Simulation summary

Q: What does DFT-r2SCAN give for RbPd2 (Fd-3m)?
A: The unit cell volume is 508.8 Å³, the number of formula units Z is 8 and the volume per atom is 21.20 Å³.

Task: estimate the PET-OMat-S+D3(BJ) (machine-learned potential) result for Bi4Te3 (C2/m).
Answer: unit cell volume 473.9 Å³ and number of formula units Z 2

Task: estimate the DFT-r2SCAN result for AlBa2O6Sb (#225).
Answer: conventional cell volume (Z = 4) 506.4 Å³

Task: estimate the DFT-r2SCAN result for Cu2HgSeSnTe3 (#8).
Answer: volume of the unit cell (16 atoms) 461.1 Å³

Q: What does DFT-PBEsol give for RuSb2Sr (#129)?
A: The unit cell volume is 204.8 Å³ and the number of atoms in the cell is 8.

Task: estimate the PET-OMat-S (machine-learned potential) result for ordered In0.25Al0.75P0.75As0.25 (#156).
Answer: cell volume 182.6 Å³ and number of atoms in the cell 8

Q: What does DFT-r2SCAN give for Al7Pt (#225)?
A: The unit cell volume (Z = 4) is 490.1 Å³.

Q: What does DFT-r2SCAN give for SnGe (P-3m1)?
A: The conventional cell volume (4 atoms) is 116.2 Å³ and the volume per atom is 29.04 Å³.

Task: estimate the DFT-r2SCAN result for cristobalite-type germanium oxide (#92).
Answer: unit cell volume 176.6 Å³ and number of atoms in the cell 12

Q: What does GFN1-xTB (tight binding) give for GaAl3As3Sb (P3m1)?
A: The volume of the unit cell is 185.5 Å³ and the number of formula units Z is 1.

Q: What does rVV10 give for ordered W0.5Mo0.5S1.5Te0.5 (#156)?
A: The conventional cell volume is 121.8 Å³ and the number of atoms in the cell is 6.

Task: estimate the DFT-PBE result for MgIr2Sn (Fm-3m).
Answer: cell volume V (Z = 4) 257.9 Å³